Calculated properties

NaIn(SeO3)2 (Pnma) | r2SCAN meta-GGA | hull distance 0.0 meV atom⁻¹ | cohesive energy per atom 3.90 eV atom⁻¹ | crystal density 4.47 g/cm^3
BaPtCuGa (R3m) | r2SCAN meta-GGA | N(EF) with SOC 0.52 per eV per atom
Mg3SOSe (Cc) | r2SCAN meta-GGA | maximum zone-centre vibrational frequency of the computational cell 521.0 cm^-1 | formation energy referenced to the Cc phases of Mg3S2Se and Mg3O2Se 47.56 meV atom⁻¹
Cu2Cr3HfSe8 (R-3m), calculated at 600 K | r2SCAN meta-GGA (remark: metallic, and in good metals electrons carry most of the heat; the lattice part leaves out scattering by electrons, so may be too high) | lattice thermal conductivity (kL) 2.4 W/m-K | isotope-pure lattice thermal conductivity (LTC) 2.4 W/m-K | lattice thermal conductivity at a grain size of 100 nm 1.5 W/m-K | lattice thermal diffusivity (D_lat) 1.2 mm²/s | constant-volume heat capacity 1.96 MJ/(m³ K) | specific-heat-weighted anharmonic phonon linewidth in percent of frequency 2.9
UNI (P4/nmm) | r²SCAN+rVV10 | real part of the relative permittivity at 633 nm 6.4 | Im(ε) at 633 nm 3.3
La2MnGaO6 (P21/c) | r²SCAN+U | absolute difference between majority- and minority-spin VBM energies 1.56 eV | opposite-spin conduction band edge above the CBM 1.78 eV
Rh3Sb (I4/mmm) | r2SCAN meta-GGA | crystal density 11.80 g/cm^3 | nearest-neighbor distance averaged over all atoms 2.753 Å | a-axis lattice constant 4.002 Å | c-axis lattice parameter 7.564 Å | mean Rh-site bond distance (CN = 12) 2.779 Å
amorphous Ni–Cu–B (64 at.% Ni, 11 at.% Cu and 25 at.% B) | r2SCAN meta-GGA (remark: a learned potential made the glass) | mass per unit volume 8.261 g/cm^3 | average coordination number 11.753 | average nearest-neighbor bond length 2.363 Å | energy of formation from the elements -0.086 eV atom⁻¹
CaPdAu2Ga4 (R-3m) | r2SCAN meta-GGA | calculated energy gap including spin-orbit interaction 0.00 eV
Sc5PtIn4 (P4/mmm) | r2SCAN meta-GGA | Sc 3d orbital occupancy per atom 1.8 | occupied Sc 3d band centre relative to EF -1.86 eV | Pt 5d orbital occupancy per atom 9.0 | occupied Pt 5d band centre relative to EF -4.06 eV | In 5s orbital occupancy per atom 1.2 | occupied In 5s band centre relative to EF -5.91 eV
Ba2Zn4In3Ga (P-4m2) | r2SCAN meta-GGA | plasma frequency 5.13 eV | RMS Fermi velocity 7.79 ×10⁵ m/s | electrical resistivity times electron MFP 15.0 ×10⁻¹⁶ Ω m² | minimum plasma energy ħω_p 4.40 eV | ħω_p (max) 5.45 eV | ρλ along the most favorable axis 13.1 ×10⁻¹⁶ Ω m²
Sn2GePb5 (Cmm2) | r2SCAN meta-GGA (remark: without LO-TO splitting) | top zone-centre optical mode 185 cm^-1
Ca3MgO4 (Cmmm), O interstitial, under the most favorable growth conditions for the defect | r²SCAN with HSE06 band edges (remark: further charges may be stable) | defect formation energy at mid-gap 1.65 eV
BiMnWO6 (Cc) | r²SCAN+U | C46 17.6 GPa
RbUIrO6 (Imma) | r2SCAN meta-GGA | net spin moment 0.00 μB/atom
Ca2Sn3O8 (C2/m) | r2SCAN meta-GGA | 1D u_rms(Ca) at 0 K 0.046 Å | 1D u_rms(Sn) at 0 K 0.031 Å | 1D u_rms(O) at 0 K 0.054 Å
Zn2AsN3 (Cmc21) | DD-RSH-CAM with spin-orbit coupling | calculated band-gap energy 3.48 eV
C15 CaAl2 (100) surface | r2SCAN meta-GGA | E_surf 1.04 J m-2
YTiO3Br (C2/m) | r²SCAN shifted to the HSE06 gap | index of refraction at 589 nm for light polarized 40° from the c-axis 2.09 | b-axis refractive index at 589 nm 2.10 | index of refraction at 589 nm along a principal axis tilted 24° from a 2.17
Na2BeSiO4 (P21/c), O interstitial, under the most favorable growth conditions for the defect | r²SCAN with HSE06 band edges | ΔEf(q = +1) with the Fermi energy at the VBM 1.55 eV | ΔEf(q = 0) with the Fermi energy at the VBM 2.62 eV | ΔEf(q = -1) with the Fermi energy at the VBM 6.31 eV | ΔEf(q = -2) with the Fermi energy at the VBM 10.76 eV
BaSrAl4Se4Te4 (C222) | DFT (PBEsol) | lowest photon energy hν with α ≥ 10 μm⁻¹ 2.870 eV | reflectance (589 nm) 25.31 % | n at 589 nm 3.025 | extinction coefficient k at 589 nm 0.000 | n at 193 nm 1.503 | extinction coefficient k at 193 nm 2.263
YSc2GaN4 (Pm), cell parameters taken from YIn2GaN4 | HSE06 hybrid DFT | lowest q = 0 optical phonon frequency ν_opt (minus sign if imaginary) 118.0 cm^-1
NbNiSb (Pnma) | r2SCAN meta-GGA | N(EF) 0.12 per eV per atom
copper(I) tetrathiophosphate (Pmn21) | r2SCAN meta-GGA | mean onsite force constant of the copper atoms 70 N/m | mean onsite force constant of the phosphorus atoms 283 N/m | mean onsite force constant of the sulfur atoms 165 N/m
AlGeF5 (Immm) | r2SCAN meta-GGA | hull distance 133 meV atom⁻¹ | cohesive energy per atom 4.71 eV atom⁻¹ | crystal density 3.47 g/cm^3
MgZrTi2N (P4/mmm) | r2SCAN meta-GGA | N(EF) 0.66 per eV per atom
La2Al2GeS8 (Cmc21) | r2SCAN meta-GGA | C11 115 GPa | C12 48.5 GPa | C13 32.3 GPa | C22 105 GPa | C23 29.0 GPa | C33 64.7 GPa
Ta2VRu3 (Pmma) | r2SCAN meta-GGA | N(EF) 0.58 per eV per atom
AgInZrS4 (Imma) | r²SCAN with spin–orbit coupling (remark: The undoped crystal's own electrons and holes change the coefficient by 10 μV/K or more up to 10¹⁸ per cm³ at 900 K, and the second set's often at heavier doping and lower temperature too. Those values hang on the gap, and on giving electrons and holes the same relaxation time. r2SCAN usually makes a gap too narrow. HSE06 gives these bands a gap of 1.45 eV) | intrinsic carrier density at 600 K 1.2e+16 cm^-3 | intrinsic carrier density at 900 K 5.2e+17 cm^-3
Sc2HfIr2 (P-3m1), +0.75% uniaxial strain along [11-20] | HSE06 hybrid DFT | lowest q = 0 optical phonon frequency ν_opt (minus sign if imaginary) 123.3 cm^-1
Co3CuSb12 (R-3) | r2SCAN meta-GGA | average Bader volume of Co 13.8 Å3 | average Bader volume of Cu 14.6 Å3 | average Bader volume of Sb 27.1 Å3
Ni2Pt8Zn (C2/m) | r2SCAN meta-GGA | Ni 3d projected DOS at the Fermi level (states/eV per Ni atom) 0.94 | Pt 5d projected DOS at the Fermi level (states/eV per Pt atom) 0.81 | Zn 3d projected DOS at the Fermi level (states/eV per Zn atom) 0.011